DFT-r2SCAN predicts that Ba2RuO5 (P4/mmm) has a formation energy of -2.1 eV per atom.
DFT-r2SCAN gives ScMg4 (I4/mmm) a formation energy of 0.0 eV per atom.
DFT-r2SCAN gives intermetallic Cr2Rh5 (C2/c, monoclinic) a formation energy of -0.1 eV per atom.
DFT-r2SCAN gives Sc5Rh4Si6 (Immm) a formation energy of -1.1 eV per atom.
DFT-r2SCAN predicts that intermetallic La3Fe3Ga (Cmcm, orthorhombic) has a formation energy of 0.0 eV per atom.
r2SCAN+rVV10 gives vanadium pentoxide (P1, triclinic) (treated as non-magnetic) a formation energy of -2.5 eV per atom. As measured, V2O5 (Pmmn) has a formation enthalpy of -373 kcal/mol (298 K).
PET-MAD (a learned potential that was trained on r2SCAN), at its own relaxed structure and not DFT's gives long-period superstructure ε-Cu3Sn a formation energy of 0.0 eV per atom. When Cu3Sn (ε) is measured, the formation enthalpy is -30 kJ/mol.
DFT-r2SCAN predicts that Zr4AgAl3 (I4/mmm) has a formation energy of -0.4 eV per atom.
r2SCAN+rVV10 predicts that RbMgIn2Cl5 (Immm) has a formation energy of -1.7 eV per atom.
DFT-r2SCAN predicts that Mg14TiCu (Amm2) has a formation energy of 0.1 eV per atom.
AM05 predicts that C15 HfZn2 has a formation energy of -0.2 eV per atom.
DFT-r2SCAN predicts that Sr2AlRhO6 (Fm-3m) has a formation energy of -2.4 eV per atom.
DFT-r2SCAN gives (H3O)LiSO4 (Pna21, orthorhombic) a formation energy of -1.5 eV per atom.
DFT-r2SCAN predicts that sodium copper manganese telluride (Na2Cu2MnTe4) (C2/m, monoclinic) has a formation energy of -0.5 eV per atom.
DFT-r2SCAN predicts that Ce2Rh3Be (R-3m) has a formation energy of -0.8 eV per atom.
DFT-r2SCAN gives Si3Ge2Sn (P3m1, trigonal) a formation energy of 0.1 eV per atom.